DFT results

Compound; Symmetry; Functional; Result
AgAs2LiMgZn; P-4m2, tetragonal; DFT (r2SCAN); "cell volume 113.2 Å³; number of atoms in the cell 6"
CoHf4Ir7; C2/m, monoclinic; PET-OMat-S (machine-learned potential); cell volume (Z = 2) 394.8 Å³
Fe6GdGe6; Cmcm, orthorhombic; PBE+U; cell volume (52 atoms) 746.2 Å³
AsIn3P2; I-4m2, tetragonal; WC; "cell volume 314.2 Å³; number of formula units Z 2; volume per atom 26.18 Å³"